KRbNaHoF6 in F-43m was studied in GGA-PBEsol, where its unit cell volume equals 680.4 Å³ and its number of atoms in the cell equals 40. Within HSE, the copper nickel selenide CuNi2Se4 in C2/m is found to have a cell volume V (14 atoms) of 247.0 Å³ and a volume per atom of 17.64 Å³. Within r2SCAN+rVV10, La3Ir2C2I2 in Immm is found to have a cell volume V of 443.5 Å³ and a number of formula units Z of 2. Within r²SCAN, the rubidium potassium silver fluoride Rb4K3AgF8 in R-3m is found to have a unit-cell volume (hexagonal axes, 48 atoms) of 951.4 Å³.